At the r2SCAN+U level, Cs₂PuBr₂Cl₄ (space group I4/mmm) shows a net magnetic moment per formula unit of 0.00 μB.
At the HSE06 level, PdCoNiRhO₆ (space group R3) (remark: another spin order may be lower) shows a net moment of 2.0 μB per formula unit.
At the revTPSS level, MnGa2PbO6 (space group P-6m2) (remark: another spin order may be lower) shows a total magnetic moment of 3.99 μB/formula unit.
At the PBE level, Yb₂NiSi (space group Amm2) shows a net moment of 0.00 μB/formula unit.
According to HSE06, BaBeSe₂ (space group I4̄2d) has a magnetic moment per formula unit of 0.00 μB.
At the LDA level, HfZrIr₂Co₂In₂ (space group P4̄m2) (remark: another spin order may be lower) shows a total spin moment of 1.74 μB per formula unit.
According to r2SCAN, Zr₅ZnGa₂ (space group I4/mcm) has a magnetic moment per formula unit of 2.78 μB.
According to PBE, MnZnO₂ (space group P3m1) (remark: other calculations of this phase find no net moment) has a total spin moment of 4.97 μB per formula unit.
According to PBEsol, Cd₆MgMnS₄Se₄ (space group P2/m) (remark: another spin order may be lower) has a net magnetic moment of 4.79 μB per formula unit.
At the rev-vdW-DF2 level, Nb₂V₂S₅Te₃ (space group Pm) (remark: another spin order may be lower) shows a net magnetic moment per formula unit of 1.36 μB.
According to HSE06, LiRuC₂O₆ (space group R3̄) (remark: another spin order may be lower) has a magnetic moment per formula unit of 1.0 μB.
At the r2SCAN level, Eu₄Bi₂O (space group I4/mmm) shows a total spin moment of 28.0 μB per formula unit.